First-principles data

## ScAlN2 (space group P4/mmm)
PW91 results
cell volume V: 40.53 Å³
number of formula units Z: 1

## V2P4S13 (space group P-1)
r2SCAN+rVV10 results
unit cell volume: 885.0 Å³
number of formula units Z: 2

## Cd7HgSeTe7 (space group R3m)
PBEsol results
unit cell volume (hexagonal axes): 1607 Å³
number of formula units Z: 3
volume per atom: 33.49 Å³

## YbFe2Si2 (space group I4/mmm)
r2SCAN results
cell volume: 152.8 Å³
number of formula units Z: 2